Ba2ZrPbO6 [Fm-3m] was studied in MS0, where its volume of the unit cell (Z = 4) equals 615.2 Å³. Ti2AlC [R3m] was studied in HSE, where its cell volume V (hexagonal axes) equals 164.4 Å³, its number of formula units Z equals 3 and its volume per atom equals 13.70 Å³. Within r²SCAN, Nb$_{2}$InSn [Pm] is found to have a volume of the conventional unit cell of 419.4 Å³ and a number of atoms in the cell of 20. MnFeNi2 [I-4m2] was studied in PET-OMat-S (machine-learned potential) (remark: not the ground state), where its cell volume equals 88.31 Å³ and its number of atoms in the cell equals 8. Y$_{3}$PBi$_{2}$ [P-3m1] was studied in LDA, where its cell volume equals 157.9 Å³ and its number of atoms in the cell equals 6. Within r²SCAN, CaZn2O3 [Immm] is found to have a cell volume V (12 atoms) of 137.7 Å³ and a volume per atom of 11.48 Å³. Within GGA-PBEsol, Ba$_{3}$P$_{2}$O$_{2}$S$_{6}$ [P-3m1] is found to have a conventional cell volume of 306.1 Å³ and a number of atoms in the cell of 13. Within r²SCAN, TiMo$_{2}$ [Fd-3m] is found to have a unit cell volume of 404.4 Å³ and a number of atoms in the cell of 24. Within GGA-PBEsol, Al [Fm-3m] is found to have a unit cell volume (4 atoms) of 64.92 Å³ and a volume per atom of 16.23 Å³. half-Heusler ZrPdSn was studied in r2SCANh, where its unit-cell volume (Z = 4) equals 255.1 Å³. Cd$_{4}$SSe$_{2}$Te [Amm2] was studied in GGA-PBEsol, where its unit cell volume equals 458.5 Å³, its number of formula units Z equals 2 and its volume per atom equals 28.66 Å³. Within r²SCAN, Ti$_{4}$In$_{2}$C [I4$_{1}$/amd] is found to have a unit cell volume (28 atoms) of 457.0 Å³.